Simulation summary

crystal & symmetry & system & functional & S (300 K, doping 1e+18 cm⁻³) [uV/K] & S (300 K, doping 1e+19 cm⁻³) [uV/K] & S (300 K, doping 1e+20 cm⁻³) [uV/K] \\
\hline
triclinic Na4P4O12·4H2O & - & mobile electrons & HSE06 with spin–orbit coupling & -414 & -222 & -73 \\
YCuHfS4 & Imma & electrons & HSE06 with spin–orbit coupling & -344 & -163 & -50 \\